formula  space group  system  theory  remark  result
alpha-neodymium metaborate  -  C atom occupying an O lattice site, at (0.1, 0.31, 0.99), Wyckoff 8f, defect E_form minimized over allowed chemical potentials  r2SCAN with HSE06 band edges  further charges may be stable  formation energy in the -2 charge state with the Fermi level at the valence band maximum 11.46 eV
orthorhombic Ag2SnTeSe2  Cmc21  H interstitial defect, in the growth limit that most favours this defect  r2SCAN+rVV10 with HSE06 band edges  -  formation energy in the +1 charge state with the Fermi level at the valence band maximum 0.81 eV; formation energy in the -1 charge state with the Fermi level at the valence band maximum 2.04 eV
double perovskite barium indium tantalate  -  Ta vacancy, in the growth limit that most favours this defect  r2SCAN with HSE06 band edges  -  formation energy in the +2 charge state with the Fermi level at the valence band maximum 3.56 eV; formation energy in the 0 charge state with the Fermi level at the valence band maximum 6.57 eV; formation energy in the -1 charge state with the Fermi level at the valence band maximum 8.28 eV; formation energy in the -2 charge state with the Fermi level at the valence band maximum 10.55 eV
triclinic ordered Ga1.5Al0.5O3  P-1  Al self-interstitial, in the growth limit that most favours this defect  r2SCAN with HSE06 band edges  further charges may be stable  formation energy in the +3 charge state with the Fermi level at the valence band maximum -4.82 eV